Compound  Space group  Method  Remark  B/G  Longitudinal sound velocity [km/s]  Transverse wave speed cT [km/s]  vm [km/s]  Debye temperature [K]  Theoretical minimum κL [W/m·K]
rhombohedral In2CuPd4Sr  R-3m  r2SCAN  metallic, and in good metals electrons carry most of the heat  5.52  3.33  1.27  1.44  160  0.45
rhombohedral CuCo3  R-3m  r2SCAN  metallic, and in good metals electrons carry most of the heat  2.22  5.93  3.14  3.51  471  1.4
tetragonal WNb5Ta2  I4/mmm  r2SCAN  metallic, and in good metals electrons carry most of the heat  4.80  4.61  1.86  2.11  241  0.68
rhombohedral Mg15Sc2Ba2  R-3m  r2SCAN  metallic, and in good metals electrons carry most of the heat  1.53  5.10  3.01  3.34  331  0.69
tetragonal Ga3Ir4V  I4/mmm  r2SCAN  metallic, and in good metals electrons carry most of the heat  2.75  4.94  2.45  2.75  340  0.95
monoclinic CrSrF4  C2/c  r2SCAN+U  -  2.54  4.55  2.31  2.59  315  0.85
triclinic PbC12N4H10Cl2  P-1  r2SCAN+rVV10  -  2.11  3.05  1.64  1.83  236  0.66
HfTi2Zn3  P4/mmm  r2SCAN  metallic, and in good metals electrons carry most of the heat  2.12  4.89  2.63  2.94  347  0.89
orthorhombic C2H4O2  Pna2_1  r2SCAN+rVV10  -  2.11  3.75  2.02  2.26  326  1.0
L21 InCu2Tb  -  r2SCAN  metallic, and in good metals electrons carry most of the heat  2.18  4.07  2.17  2.43  276  0.68
BaNiMo2O8  R-3  r2SCAN+U  -  1.78  4.16  2.36  2.62  322  0.84
Sr2In2Sn3  C2/m  r2SCAN  metallic, and in good metals electrons carry most of the heat  1.83  3.39  1.91  2.12  203  0.41
Ca5Ag4Sn  P4/mmm  r2SCAN  metallic, and in good metals electrons carry most of the heat  2.32  3.64  1.90  2.13  215  0.48
tetragonal Sn2GaIn  P4/mmm  r2SCAN  metallic, and in good metals electrons carry most of the heat  5.99  2.87  1.06  1.20  123  0.33
Ta6VRu5  Cmmm  r2SCAN  metallic, and in good metals electrons carry most of the heat  3.08  5.06  2.41  2.71  322  0.88
rhombohedral Mo2Nb2Ta3  R-3m  r2SCAN  metallic, and in good metals electrons carry most of the heat  3.78  4.74  2.10  2.37  272  0.74
tetragonal Rh3RuLa2Sb4  P-4m2  r2SCAN  metallic, and in good metals electrons carry most of the heat  2.71  4.58  2.28  2.55  273  0.65
TaMnIrAl  F-43m  r2SCAN  -  1.77  5.74  3.26  3.62  447  1.2
orthorhombic Al5Co2La  Immm  r2SCAN  metallic, and in good metals electrons carry most of the heat  1.68  6.02  3.47  3.85  447  1.1
monoclinic CrRbIO6  C2  r2SCAN  -  2.51  4.61  2.35  2.63  312  0.82
tetragonal Ga3Zn4AuY2  P-4m2  r2SCAN  metallic, and in good metals electrons carry most of the heat  2.25  4.36  2.30  2.57  291  0.72
hexagonal Mo3WTe2S6  P-6m2  r2SCAN+rVV10  metallic, and in good metals electrons carry most of the heat  1.54  3.98  2.35  2.61  287  0.66
hexagonal ZrO  -  r2SCAN  metallic, and in good metals electrons carry most of the heat  1.66  7.41  4.28  4.76  604  1.6
orthorhombic HfCaO3  Imma  r2SCAN  -  1.76  6.67  3.79  4.22  536  1.4
orthorhombic Rh3ZrSc2  Cmmm  r2SCAN  metallic, and in good metals electrons carry most of the heat  5.19  4.92  1.92  2.18  253  0.74
YMgPt4  F-43m  r2SCAN  metallic, and in good metals electrons carry most of the heat  2.59  4.41  2.23  2.50  284  0.72
orthorhombic Ag4LaSi2  Cmmm  r2SCAN  metallic, and in good metals electrons carry most of the heat  2.32  4.43  2.32  2.59  288  0.71
monoclinic ScCuTe2  P2/m  r2SCAN+rVV10  -  1.94  3.86  2.13  2.37  241  0.52
Ca3Ni8Zn  R3m  r2SCAN  metallic, and in good metals electrons carry most of the heat  2.47  5.20  2.67  2.99  367  1.0
Y2NiGeO6  P21/c  r2SCAN+U  -  2.13  7.15  3.84  4.29  576  1.7
C2H4CdCl2N4  P21/c  r2SCAN+rVV10  -  2.15  4.08  2.18  2.44  316  0.89
Nb3CuN  Cmcm  r2SCAN  metallic, and in good metals electrons carry most of the heat  2.72  6.29  3.12  3.51  432  1.2